PET-OMAD-S (machine-learned potential) run on ZrWAg (#129) finished: atomic volume = 17.8 Å^3/atom
r²SCAN+U run on Sr2MnSnO6 (#225) finished: atomic volume = 12.1 Å^3/atom
r²SCAN run on Ir2CuAl8 (#71) finished: atomic volume = 14.9 Å^3/atom
r²SCAN run on SrMg3SnN4 (#8), under biaxial strain of +2.25% in the (001) plane finished: atomic volume = 14.4 Å^3/atom
r²SCAN run on Ca7BeNb8F48 (P1) finished: atomic volume = 18.1 Å^3/atom
r²SCAN+rVV10 run on C6H10S2 (#14), under biaxial strain of +1.5% in the (001) plane finished: atomic volume = 10.6 Å^3/atom
r²SCAN+rVV10 run on Ta3SeBr4Cl3 (#156) finished: atomic volume = 24.5 Å^3/atom
r²SCAN run on Cu3Ga (Pmmn), no spin finished: atomic volume = 12.1 Å^3/atom
r²SCAN run on In2AlSbAs2 (Cm) finished: atomic volume = 28.5 Å^3/atom
GGA-PBEsol run on Nb8Mo (#139) finished: atomic volume = 17.2 Å^3/atom
GGA-PBEsol run on Au2ZnGeTe4 (I-4) finished: atomic volume = 29.3 Å^3/atom
PET-OMat-S (machine-learned potential) run on Zr3RuCd2 (P4/mmm) finished: atomic volume = 20.5 Å^3/atom